Calculated properties

O7 Ru2 Sr3 [I4/mmm], -2.4% biaxial strain parallel to (001) by PBEsol → magnetization M 0.11 μB per atom
F6 Fr2 Hf1 [P3̄m1] by DD-r2SCANH → theoretical lowest direct bandgap 11.93 eV